DFT results

With r²SCAN+rVV10, we obtain for amorphous Sn52Si26Zn22 oxide (remark: a learned potential made the glass) a density of 5.21 g/cm³.
Calculations on Ba4Mg3H14 (P-62m) with DFT-HSE06 yield a calculated band gap of 3.63 eV.
With DFT-HSE06, we obtain for the ordered Hg0.5Cd0.5Te(010) surface (Pmn2_1) (outermost layer half a layer of HgTe, subsurface CdTe, from the bulk band edges) a surface ionization energy of 5.77 eV.
With vdW-DF-cx, we obtain for Mn2RhSe4 (C2/m) (spins up-up-down) a largest spin moment on one atom of 2.932 μB and an energy relative to the parallel start of 12.23 meV per Mn atom.
With N12, we obtain for CsNaPdH2 (R3m) a mean electron mass of 0.76 electron masses.
Calculations on a film of α2-Ti3Al(0001) on rhombohedral CaPdF6(01-12) with r²SCAN+rVV10 (remark: this method failed a lab check: work of separation) yield a work of separation of 7.02 J/m².
Calculations on SbAs3 (Pmmn) with DFT-r2SCAN yield an absorption of a small sphere in water (400 to 700 nm) of 6.6 μm²/μm³ and an absorption of a small sphere in water (700 to 1350 nm) of 2.4 μm²/μm³.
With DFT-r2SCAN, we obtain for ordered Mg0.5Zn0.5Pd (P4/mmm) a permittivity at 633 nm (ε1) of -8.0 and a permittivity at 633 nm (ε2) of 11.